Calculated properties

amorphous AlGeOx (Al:Ge = 52:48); r²SCAN+rVV10 (remark: a learned potential made the glass); mass density (ρ): 3.751 g cm⁻³; Young's modulus: 96.745 GPa; average cation coordination number: 4.484; average bond length: 1.796 Å; formation energy: -2.409 eV per atom
AlIn3P4 [No. 6]; DFT-r2SCAN; calculated density: 4.227 g cm⁻³; mean distance to the closest neighbouring atom: 2.462 Å; lattice constant a: 6.719 Å; b-axis length: 4.088 Å; cell parameter along the c axis: 7.085 Å; conventional-cell β: 90.06 degrees
CuBiO2 [No. 11]; rev-vdW-DF2; calculated density: 7.71 g cm⁻³; formation energy with respect to competing phases: 15 meV atom⁻¹
BiNi3N [No. 139]; r²SCAN+rVV10; calculated density: 9.23 g cm⁻³; formation energy with respect to competing phases: 35 meV atom⁻¹; cohesive energy: 4.39 eV per atom; density of states at the Fermi level: 0.34 per eV per atom
SnCdSeTe [Pmn21]; rVV10; calculated density: 6.298 g cm⁻³; mean distance to the closest neighbouring atom: 2.987 Å; lattice constant a: 4.328 Å; b-axis length: 12.31 Å; cell parameter along the c axis: 4.333 Å; mean Cd-site bond distance (CN = 3): 3.020 Å
PbTc2Mo4W7 [No. 129]; r²SCAN+rVV10; calculated density: 15.01 g cm⁻³; formation energy with respect to competing phases: 46 meV atom⁻¹; cohesive energy: 7.04 eV per atom; density of states at the Fermi level: 0.50 per eV per atom
LiMg2In3 [P4/mmm]; DFT-PBEsol; calculated density: 5.16 g cm⁻³; formation energy with respect to competing phases: 3 meV atom⁻¹; density of states at the Fermi level: 0.38 per eV per atom
Pb5Ca [No. 164]; DFT-r2SCAN; calculated density: 9.83 g cm⁻³; formation energy with respect to competing phases: 22 meV atom⁻¹; cohesive energy: 2.94 eV per atom; density of states at the Fermi level: 0.40 per eV per atom
AlCd [No. 129]; r²SCAN+rVV10; calculated density: 6.23 g cm⁻³; formation energy with respect to competing phases: 64 meV atom⁻¹; cohesive energy: 2.47 eV per atom; density of states at the Fermi level: 0.36 per eV per atom
Co2Fe2ZrMg [No. 44]; DFT-r2SCAN; calculated density: 6.83 g cm⁻³; formation energy with respect to competing phases: 55 meV atom⁻¹; cohesive energy: 4.51 eV per atom; density of states at the Fermi level: 0.61 per eV per atom
anti-K2NiF4-type Ba4Sb2O; DFT-r2SCAN; calculated density: 5.26 g cm⁻³; formation energy with respect to competing phases: -37 meV atom⁻¹; cohesive energy: 4.08 eV per atom
V3ZnO8 [No. 45]; r²SCAN+U; calculated density: 3.89 g cm⁻³; formation energy with respect to competing phases: -1 meV atom⁻¹
Ca3GeO [Pnma]; DFT-r2SCAN; calculated density: 3.32 g cm⁻³; formation energy with respect to competing phases: -21 meV atom⁻¹; cohesive energy: 4.34 eV per atom
amorphous Ni–Co–P (69 at.% Ni, 25 at.% Co and 6 at.% P); DFT-r2SCAN (remark: a learned potential made the glass; some cells are partly ordered); mass density (ρ): 8.73 g cm⁻³
ZnHf4C3 [No. 194]; DFT-r2SCAN; calculated density: 11.76 g cm⁻³; mean distance to the closest neighbouring atom: 2.344 Å; lattice constant a: 3.280 Å; cell parameter along the c axis: 24.73 Å; mean Zn-site bond distance (CN = 12): 3.122 Å
Cu3Sc7Ge4W12S42 [No. 1]; DFT-r2SCAN; calculated density: 5.25 g cm⁻³; formation energy with respect to competing phases: 51 meV atom⁻¹; cohesive energy: 5.12 eV per atom
amorphous ZnZrGeOx (Zn:Zr:Ge = 78:13:9); r²SCAN+rVV10 (remark: a learned potential made the glass); mass density (ρ): 5.491 g cm⁻³; Young's modulus: 98.849 GPa; average cation coordination number: 4.507; average bond length: 1.993 Å; formation energy: -1.955 eV per atom
Sn2HfO6 [No. 58]; DFT-r2SCAN; calculated density: 7.70 g cm⁻³; formation energy with respect to competing phases: 17 meV atom⁻¹; cohesive energy: 5.82 eV per atom
Po2Te3 [No. 12]; r²SCAN+rVV10; calculated density: 7.82 g cm⁻³; formation energy with respect to competing phases: 43 meV atom⁻¹; cohesive energy: 2.46 eV per atom; density of states at the Fermi level: 0.38 per eV per atom
amorphous SiLaAlOx (Si:La:Al = 60:26:14); r²SCAN+rVV10 (remark: a learned potential made the glass); mass density (ρ): 3.62 g cm⁻³
Sc3Se2 [R-3m]; DFT-r2SCAN; calculated density: 4.45 g cm⁻³
amorphous Co–B–P–C (70 at.% Co, 6 at.% B, 17 at.% P and 7 at.% C); DFT-r2SCAN (remark: a learned potential made the glass); mass density (ρ): 7.77 g cm⁻³
CsGeI3 [P212121]; DFT-r2SCAN; calculated density: 4.41 g cm⁻³; formation energy with respect to competing phases: 13 meV atom⁻¹; cohesive energy: 2.59 eV per atom
amorphous Co–Zr–Si–B (79 at.% Co, 8 at.% Zr, 5 at.% Si and 8 at.% B); DFT-r2SCAN (remark: a learned potential made the glass); mass density (ρ): 8.191 g cm⁻³; formation energy: -0.029 eV per atom